{"formula": "amorphous Si4O5N2", "case": "Nb on Si's site", "xc": "DFT-HSE06", "remark": "this method missed its lab check in oxides; a learned potential made the glass; HSE06 spreads holes too much in silica", "standard deviation over sites of the vertical charge transition level above the VBM, charge +1 to 0 [eV]": 0.45, "standard deviation over sites of the vertical charge transition level above the VBM, charge 0 to +1 [eV]": 0.45, "standard deviation over sites of the vertical charge transition level above the VBM, charge 0 to -1 [eV]": 0.45, "standard deviation over sites of the vertical charge transition level above the VBM, charge -1 to 0 [eV]": 1.16}
{"formula": "glassy Te₃₃.₃₃O₆₆.₆₇", "case": "fluorine interstitial", "xc": "DFT-HSE06", "remark": "this method missed its lab check; a learned potential made the glass", "standard deviation over sites of the vertical charge transition level above the VBM, charge 0 to -1 [eV]": 0.29}
{"formula": "glassy Al₄₀O₆₀", "case": "aluminum-site bismuth", "xc": "DFT-HSE06", "remark": "this method missed its lab check; a learned potential made the glass", "standard deviation over sites of the vertical charge transition level above the VBM, charge +2 to +1 [eV]": 0.52, "standard deviation over sites of the vertical charge transition level above the VBM, charge +1 to 0 [eV]": 0.45, "standard deviation over sites of the vertical charge transition level above the VBM, charge -1 to 0 [eV]": 0.57}
{"formula": "glassy Si₃₃.₃₃O₆₆.₆₇", "case": "silicon-site lutetium", "xc": "DFT-HSE06", "remark": "this method missed its lab check; a learned potential made the glass; HSE06 spreads holes too much in silica", "standard deviation over sites of the vertical charge transition level above the VBM, charge 0 to -1 [eV]": 0.63, "standard deviation over sites of the vertical charge transition level above the VBM, charge -1 to 0 [eV]": 0.12}
{"formula": "glassy Y₄₀O₆₀", "case": "oxygen-site hydrogen", "xc": "DFT-HSE06", "remark": "this method missed its lab check; a learned potential made the glass; only 2 of 6 sites gave a value", "standard deviation over sites of the vertical charge transition level above the VBM, charge +1 to 0 [eV]": 0.26, "standard deviation over sites of the vertical charge transition level above the VBM, charge 0 to -1 [eV]": 0.38}